Calculated properties

DFT (PBEsol) run on In2 Sc3 Ti3 (Amm2, no. 38) finished: atomic volume = 20 Å^3/atom
DFT (r2SCAN) run on Be6 Ir5 Li1 (Immm, no. 71), 193Ir Mössbauer effect finished: average isomer shift relative to Ir metal = -0.04 mm/s
DFT (r2SCAN) run on Ca3 Ga3 Ir2 (Pnma, no. 62) finished: resistivity × MFP, worst axis = 76.9 ×10⁻¹⁶ Ω m²
hybrid DFT (HSE06) run on Te_Si at the C54-TiSi2(311)/Si(111) interface, areal density 1.3 × 10¹⁴ cm⁻² (remark: an idealized interface; the same calculation in r2SCAN failed its lab check) finished: electron SBH = 0.24 eV, Φ_Bp = 0.91 eV
DFT (r2SCAN) run on Cu1 La1 Mg1 (C2/m, no. 12) finished: Fermi-level density of states = 0.78 per eV per atom
r²SCAN with HSE06 band edges run on Na/AlGaAs2 (110) (remark: this method failed a lab check: a barrier's change between two contacts on one III–V crystal; this method failed a lab check: a barrier's change between two nitrides or other such compounds on Si or Ge) finished: electron injection barrier = 0.61 eV, hole injection barrier = 1.13 eV
DFT (r2SCAN) run on In3 Pt12 Ti1 (P4/mmm, no. 123) finished: Fermi-level density of states = 0.68 per eV per atom
DFT (r2SCAN) run on Cu1 P2 Sr1 (Cmcm, no. 63) finished: optical reflectivity R at 450 nm = 33 %, optical reflectivity R at 550 nm = 40 %, optical reflectivity R at 633 nm = 51 %, optical reflectivity R at 650 nm = 54 %
hybrid DFT (HSE06) run on Pt substituting for Ti at the C54-TiSi2(010)/Si(001) interface, areal density 1.35 × 10¹⁴ cm⁻² (remark: another sort of site lies lower; the contact is strongly strained; an idealized interface; the same calculation in r2SCAN failed its lab check) finished: segregation energy referenced to the C54-TiSi2 interior (negative favours the interface) = -1.06 eV
DFT (r2SCAN) run on La2AgSn3 (Fmmm) finished: Ag-site V_zz = 4.04 ×10²¹ V/m², EFG asymmetry (Ag) = 0.13
r²SCAN+rVV10 run on Cs3 Sb2 Y1 (Ibam, no. 72) finished: calculated bandgap = 1.1 eV
r²SCAN+rVV10 run on Li2Sn(OH)6·2H2O (P2_1/c, no. 14), temp. 300 K finished: lattice contribution to the thermal conductivity parallel to a = 7.7 W/mK, κ_ph ∥ c = 7.1 W/mK
r²SCAN+rVV10 run on film of cubic ZnS (110) on cubic BAs (110) finished: ideal work of separation (W_sep) = 0.773 J/m^2, shortest nearest-neighbour distance across the interface = 1.94 Å, interface dipole = -0.319 eV
SOGGA run on Ga2 In4 P3 Sb3 (P1, no. 1) finished: electronic DOS in a window of about ±0.4 eV centered on the Fermi energy = 0.074 states/eV per atom
hybrid DFT (HSE06) run on CuTiNbO5 (P21) finished: atomic volume = 14 Å^3/atom
DFT (r2SCAN) run on As2 S1 Sc3 (Immm, no. 71) finished: second-order elastic constant C44 = 53.1 GPa, second-order elastic constant C55 = 89.8 GPa, second-order elastic constant C66 = 54.1 GPa
r²SCAN + SOC run on Fe2 Pd9 Zn1 (P4/mmm, no. 123) finished: orbital moment per Fe atom (M ∥ c) = 0.050 Bohr magnetons
r²SCAN+rVV10 run on film of fcc Ni (100) on tetragonal NbP (001) finished: ideal work of separation (W_sep) = 4.97 J/m^2
DFT (r2SCAN) run on N in place of Ge or Si at the interface of Ti5Si3(0001) on Si0.5Ge0.5(111), 1.88×10¹⁴ per cm² (remark: another sort of site lies lower; the contact is strongly strained; a lone dopant may differ; an idealized interface; this method failed its lab check) finished: energy at the Si site in the second atomic layer of Ti5Si3 relative to the main interface site = 0.00 eV, interstitial energy in the Ti5Si3 interior with respect to the main interface site = -1.36 eV, energy for Si-site substitution in the Ti5Si3 interior with respect to the main interfacial site = 3.46 eV
PBEsol+DMFT run on Hf1 Ni1 Si3 Zr1 (Amm2, no. 38), lattice parameters set to HfTiNiSi3 values finished: largest long-lived d-shell local moment in the paramagnetic state = 0.064 Bohr magnetons, largest instantaneous d-shell magnetic moment = 1.025 Bohr magnetons, mass enhancement factor = 1.095
DFT (r2SCAN) run on ordered HgS0.4Se0.6 (R3m, no. 160), lattice parameters set to Cd5S2Se3 values finished: lowest Γ-point phonon frequency excluding acoustic modes (imaginary reported as negative) = 14.59 cm-1
r²SCAN+U run on ZnMoO2 (R-3m) finished: formation enthalpy = -1.4 eV/atom
DFT (r2SCAN) run on Al1 Li1 S2 (Pna2_1, no. 33) finished: formation enthalpy = -1.5 eV/atom
DFT (r2SCAN) run on Y2Sc (R3m) finished: formation enthalpy = 0.1 eV/atom
DFT (r2SCAN) run on Zr3Co2CuAl3 (P-62m) finished: orbital-resolved DOS at E_F for Zr 4d (eV⁻¹ per Zr atom) = 0.31, orbital-resolved DOS at E_F for Co 3d (eV⁻¹ per Co atom) = 0.22, orbital-resolved DOS at E_F for Cu 3d (eV⁻¹ per Cu atom) = 0.042, orbital-resolved DOS at E_F for Al 3p (eV⁻¹ per Al atom) = 0.11
r²SCAN+SOC run on S8 Sn1 Zr4 (R-3m, no. 166), Ta_Zr (site 1 of 2), substituted fraction x = 1/8 finished: substitution energy E_sub = 2.4 eV
DFT (r2SCAN) run on Sc3Zr (Pmm2) finished: formation enthalpy = 0.0 eV/atom
DFT (r2SCAN) run on double perovskite NaLa2TaO6 finished: formation enthalpy = -3.4 eV/atom
DFT (r2SCAN) run on Tl3PbCd2F9 (P-3m1) finished: valence-band hole effective mass within the ab plane = 1.6 m_e, effective mass of holes in the c direction = 1.6 m_e
RPA+ on HSE06's orbitals run on bixbyite Sc2O3, neutral V_O, charge state 0 (remark: this method missed its lab check) finished: formation energy relative to ½ O2(g) = 7.12 eV
r²SCAN with HSE06 band edges run on O20 Sn7 Ti3 (Cmmm, no. 65), V_O, Wyck. 8o, x/a = 0.2, y/b = 0, z/c = 0.3 (remark: further charges may be stable) finished: ZPL (h⁺ capture at q = 0) = 2.26 eV, Franck–Condon shift for hole capture at charge 0 = 0.99 eV, average phonon energy ⟨ħω⟩ for hole trapping at a defect of charge 0 = 58 meV, lower-bound Huang-Rhys factor for capture of a hole by the defect with charge 0 = 17.1, classical nonradiative hole-trapping barrier (defect charge 0 before capture) = 0.40 eV, peak emission energy E_em for hole capture at charge 0 (if radiative) = 1.26 eV
DFT (r2SCAN) run on Cr1 Ga2 Ir2 Ni1 Ti2 (P-4m2, no. 115) finished: mass density = 11 g/cc